We ran r²SCAN on hexagonal OsScSi in P-62m and found that its unit cell volume (9 atoms) is 137.7 Å³.
We ran r2SCAN+rVV10 on KCrSb in P4/nmm and found that its unit cell volume is 177.2 Å³, its number of atoms in the cell is 6 and its volume per atom is 29.53 Å³.
When orthorhombic AlInP2 in Pmm2 is calculated with GGA-PBEsol, the unit cell volume is 273.2 Å³ and the number of formula units Z is 3.
We ran r2SCAN+U on orthorhombic W2O5 in Pba2 and found that its unit cell volume is 173.0 Å³, its number of formula units Z is 2 and its volume per atom is 12.36 Å³.
When tetragonal Fe in I4/mmm is calculated with r²SCAN, the unit cell volume (2 atoms) is 22.84 Å³.
When CoNi3Be4 in Im-3m is calculated with GGA-PBE, the unit cell volume (16 atoms) is 141.0 Å³.
When IrO2 in P42/mnm is calculated with MACE-MPA-0 (machine-learned potential), the unit cell volume (Z = 2) is 66.66 Å³ and the volume per atom is 11.11 Å³.
We ran PET-OMat-S (machine-learned potential) on hexagonal ordered Ge1.5Si1.5P4 in P-6 and found that its unit cell volume is 321.6 Å³ and its number of atoms in the cell is 14.
We ran r2SCAN+rVV10 on monoclinic ZrMn2N2 in C2/m and found that its unit cell volume (Z = 2) is 121.3 Å³.
When tetradymite-type Bi2SeTe2 in R-3m is calculated with r2SCAN+rVV10, the unit cell volume (hexagonal axes, 15 atoms) is 494.4 Å³.
When BaZnGe in P63/mmc is calculated with r²SCAN, the unit cell volume is 165.6 Å³ and the number of atoms in the cell is 6.
When LaCu4Zn2 in I4/mmm is calculated with r2SCAN+rVV10, the unit cell volume (Z = 2) is 211.3 Å³.
When InSb in Immm is calculated with LDA, the unit cell volume (4 atoms) is 104.9 Å³.
When rhombohedral ZnPdBaSi in R3m is calculated with r²SCAN, the unit cell volume (hexagonal axes) is 282.2 Å³, the number of atoms in the cell is 12 and the volume per atom is 23.52 Å³.
When orthorhombic AgGe2P3 in Cmc2_1 is calculated with HSE06+D3, the unit cell volume (Z = 4) is 482.9 Å³.
When tetragonal Cs2O8IBr in I-4m2 is calculated with PET-OMat-S+D3(BJ) (machine-learned potential), the unit cell volume is 518.5 Å³ and the number of atoms in the cell is 24.